Computed values

Within DFT-r2SCAN, CaAg2O4 (I41/a) is found to have a gap slope with pressure of 11.5 meV/GPa, a calculated gap slope with log volume of -1.24 eV, a calculated least direct gap slope with log volume of -1.68 eV and a hydrostatic bulk modulus of 108 GPa.
Within DFT-r2SCAN, ZnS (P3m1) is found to have a gap slope with pressure of 58.6 meV/GPa, a calculated gap slope with log volume of -4.61 eV, a calculated least direct gap slope with log volume of -4.61 eV and a hydrostatic bulk modulus of 78.6 GPa. In experiments on ZnS (phase not stated), the pressure slope of the gap is 64 meV/GPa (linear coefficient). In experiments on ZnS (sphalerite, F-43m), the bulk modulus is 77.1 GPa (298 K, adiabatic, from single-crystal constants).
Within r2SCAN+U, VP3O9 (Cc) is found to have a gap slope with pressure of 0.8 meV/GPa, a calculated gap slope with log volume of -0.04 eV, a calculated least direct gap slope with log volume of -0.01 eV, a log moment slope with log volume of -0.05 and a hydrostatic bulk modulus of 56.4 GPa.
Within DFT-r2SCAN, Sr6Sn2O (P21/c) is found to have a gap slope with pressure of -52.6 meV/GPa, a calculated gap slope with log volume of 1.53 eV and a hydrostatic bulk modulus of 29.0 GPa.